Calculated properties

r2SCAN+D4 gives Ga2Ge2TeSe (space group R3m) a total magnetic moment of 0.00 μB/formula unit. DFT-r2SCAN gives TiFeGa (space group P-62m) a total magnetic moment of 0.00 μB/formula unit. revTPSS predicts that L12 Fe3Ge has a total magnetic moment of 6.41 μB/formula unit. r2SCAN+rVV10 predicts that CsBeTiTe3 (space group P21/m) has a total magnetic moment of 1.00 μB/formula unit.